DFT results

* rhombohedral MgZnSe2 [R3m], antisite Zn on the Se sublattice (Zn_Se), Wyckoff site 3a, x = 0, y = 0, z = 0.13: HSE06 transition level above valence band (+2/+1) 1.53 eV, transition level below conduction band (+2/+1) 1.23 eV, transition level above valence band (+1/0) 1.87 eV, transition level below conduction band (+1/0) 0.90 eV, transition level above valence band (0/-1) 2.59 eV, transition level below conduction band (0/-1) 0.18 eV
* triclinic FeP3O9 [P-1]: r²SCAN+U electrons per atom (filled shells, Fe 3d) 5.6, band centre from the valence band top (filled shells, Fe 3d) -6.25 eV, electrons per atom (filled shells, P 3p) 1.1, band centre from the valence band top (filled shells, P 3p) -6.23 eV, electrons per atom (filled shells, O 2p) 5.0, band centre from the valence band top (filled shells, O 2p) -3.56 eV
* hexagonal Rh [P63/mmc], biaxially strained by +1% in the (0001) plane: HSE03 calculated band gap 0.00 eV [measured: unstrained Rh (Fm-3m): band gap 0 eV (a metal, no gap)]
* orthorhombic NbMn2B4 [Immm]: r2SCAN mean Bader charge (Nb) 1.48 e, mean Bader charge (Mn) 0.72 e, mean Bader charge (B) -0.73 e